HSE06+D3 run on rhombohedral NPS13Ti6 (space group #146) finished: magnetic moment = 0.00 μB/formula unit
r²SCANh run on monoclinic HfS4Se2Sr2Zr (space group #11) finished: net moment = 0.00 μB/formula unit
DFT-LDA run on B2 HfCo (space group Pm-3m) (remark: not the ground state; doubtful) finished: magnetic moment per formula unit = 0.00 μB
r²SCAN+rVV10 run on triclinic MgB2O4 (magnesium metaborate) (space group #2) finished: net moment per formula unit = 0.00 μB
r2SCAN meta-GGA run on monoclinic C3TiV2 (space group #12) finished: magnetic moment = 0.00 μB per formula unit
r²SCAN+U run on hexagonal Mn3Ni2O8 (space group #186) (remark: the magnetic order is undecided) finished: total spin moment = 0.00 μB per formula unit
HSE06 hybrid DFT run on cubic RbClO4 (rubidium perchlorate) (space group #216) finished: total magnetization = 0.00 μB per formula unit
HSE06 hybrid DFT run on orthorhombic Eu2SeTe (space group #59) (remark: another spin order may be lower) finished: magnetic moment per formula unit = 14.0 μB
PW91 run on VRuSi (space group P-62m) (remark: another spin order may be lower) finished: total magnetic moment = 0.57 μB per formula unit
r²SCAN+rVV10 run on tetragonal CoNa2S2 (space group #137) finished: total magnetic moment per formula unit = 0.00 μB
r2SCAN meta-GGA run on cubic Gd3In (space group #221) finished: total spin moment = 23.31 μB per formula unit
r2SCAN meta-GGA run on cubic MgPb3 (space group #221) finished: total magnetic moment = 0.00 μB per formula unit
r2SCAN meta-GGA run on schafarzikite-type MgO4Sb2 finished: total magnetic moment = 0.00 μB/formula unit
AM05 run on tetragonal CCrHfN (space group #119) (remark: another spin order may be lower) finished: total magnetic moment per formula unit = 2.37 μB
HSE06 hybrid DFT run on hexagonal Nb3O6Sc (space group #189) finished: net magnetic moment = 0.00 μB/formula unit
r2SCAN meta-GGA run on cubic antiperovskite Ca3GeO finished: magnetic moment = 0.00 μB/formula unit
r²SCAN+rVV10 run on orthorhombic CsMnS3Sb (space group #63) finished: net magnetic moment = 0.00 μB per formula unit
r²SCANh run on orthorhombic ClF3Pd2 (space group #31) finished: net magnetic moment = 0.00 μB/formula unit
r2SCAN meta-GGA run on NaSnSb2 (space group I-42d) finished: total spin moment per formula unit = 0.00 μB
HSE06 hybrid DFT run on monoclinic Ac2LuO6Sc (space group #11) finished: net magnetic moment = 0.00 μB/formula unit
r2SCAN meta-GGA run on orthorhombic Be2S4Si (space group #31) finished: net moment = 0.00 μB/formula unit
DFT (PBE) run on V7Fe3B8 (space group P6/mmm) (remark: another spin order may be lower) finished: total magnetic moment per formula unit = 1.84 μB
r²SCAN+D3(BJ)-ATM run on orthorhombic ClNV (space group #65) (remark: another spin order may be lower) finished: net magnetic moment = 0.72 μB/formula unit
r2SCAN meta-GGA run on orthorhombic Ni9Si4Th (space group #46) finished: total magnetization = 0.00 μB per formula unit